Y3Ag4SnS8 (R-3m, No. 166); r²SCAN (remark: metallic, and in good metals electrons carry most of the heat); ratio of bulk to shear moduli (K/G) 3.46; longitudinal elastic wave velocity (v_l) 4.32 km/s; transverse elastic wave velocity v_t 1.98 km/s; average elastic wave velocity v_m 2.23 km/s; T_Debye 239 K; minimum phonon thermal conductivity 0.60 W/(m K)
PbZr3O7 (101) surface (P2_1/m, No. 11), terminated by O over PbZr, from the bulk band edges; r²SCAN; E_vac − E_CBM 2.2 eV
Ta2WRh (P4/mmm, No. 123); r²SCAN; second-order elastic constant C11 374 GPa; second-order elastic constant C12 220 GPa; second-order elastic constant C13 177 GPa; second-order elastic constant C33 400 GPa; second-order elastic constant C44 80.2 GPa; second-order elastic constant C66 75.4 GPa
Y3Te4 (R-3m, No. 166); r²SCAN; signed spin polarisation of the current (majority +, minority −) 0.00 %; smallest principal plasma frequency 0.79 eV; max. eigenvalue of the ω_p tensor 3.03 eV; resistivity scaling figure of merit ρ_0 × λ 43.6 10⁻¹⁶ Ω m²; ρ_0λ along the optimal transport axis 30.1 10⁻¹⁶ Ω m²; resistivity–mean free path product along the least favorable axis 434.8 10⁻¹⁶ Ω m²
C4H6O6Zn (P2_1/c, No. 14), conduction electrons; r2SCAN with spin–orbit coupling; 900 K Seebeck coefficient when doped to 1e+18 carriers per cubic centimeter -757 uV/K; 900 K Seebeck coefficient when doped to 1e+19 carriers per cubic centimeter -558 uV/K; 900 K Seebeck coefficient when doped to 1e+20 carriers per cubic centimeter -359 uV/K; 900 K Seebeck coefficient when doped to 1e+21 carriers per cubic centimeter -152 uV/K
La2O2(O2) (C2/m, No. 12); r²SCAN; b-axis hole mass m_h,b 1.5 m₀; hole effective mass at 25° from the a axis 2.4 m₀; hole effective mass at 25° from the normal to the ab plane 12 m₀
rubidium 2-thiobarbiturate (C2/m, No. 12), at 300 K; r²SCAN; κ_L along a 0.54 W/(m K)
Sb2SiTe4 (R-3m, No. 166); vdW-DF-cx; E_form 0.0 eV per atom
SiN1.333 glass, tungsten incorporated on the silicon site (W_Si), mean over sites; r²SCAN (remark: the same calculation in HSE06 failed its lab check in oxides; a learned potential made the glass); E(2+/1+) - E_VBM 0.40 eV; E(1+/0) - E_VBM 1.37 eV; E(0/1-) - E_VBM 1.99 eV; E(1+/1-) - E_VBM 1.68 eV
YFe2Ge2 (I4/mmm); r²SCAN (remark: metallic, and in good metals electrons carry most of the heat); ratio of bulk to shear moduli (K/G) 1.95; longitudinal elastic wave velocity (v_l) 5.26 km/s; transverse elastic wave velocity v_t 2.90 km/s; average elastic wave velocity v_m 3.24 km/s; T_Debye 377 K; minimum phonon thermal conductivity 0.94 W/(m K)
SrGa (Cmcm, No. 63); r²SCAN; optical reflectivity R at 450 nm 41 %; optical reflectivity R at 550 nm 44 %; optical reflectivity R at 633 nm 42 %; optical reflectivity R at 650 nm 43 %
NaZnZr2F11 (C2/m, No. 12); r2SCAN shifted to the HSE06 gap; E_onset (direct absorption, α = 1/μm) 8.51 eV; calculated energy difference ΔE (absorption onset minus band gap) 0.29 eV; E_onset (direct absorption, α = 10/μm) 9.36 eV; direct absorption coefficient at 589 nm 0.00 per μm; ideal PCE at 0.5 μm absorber thickness (direct transitions only) 0.0 %